## ScIn3S6 (No. 141), temperature: 900, bands: hse06, carriers: holes, doping: 19
derived from AMSET without the carriers' screening of phonons (r2SCAN's bands fitted to HSE06's, with spin-orbit coupling), and from the phonons' Boltzmann equation (r2SCAN+rVV10) results
peak p-type ZT at 900 K with the lattice thermal conductivity scaled from 300 K: 0.347